DFT results

Within optB88-vdW, 1T-silicon ditelluride (uniaxial [11-20] strain of +2%) (remark: without LO-TO splitting) is found to have a top optical phonon of 289 cm⁻¹.
ScW4Mo5 (space group P4/mmm) was studied in r2SCAN meta-GGA, where its resistivity times mean free path along worst axis equals 40.5 ×10⁻¹⁶ Ω m².